First-principles data

hexagonal CdSe (101̄0)/Cs₂S (101) heterojunction / r²SCAN+rVV10 with HSE06 band edges / valence-band edge of the film above that of the substrate: -1.50 eV / conduction-band edge of the film above that of the substrate: -3.26 eV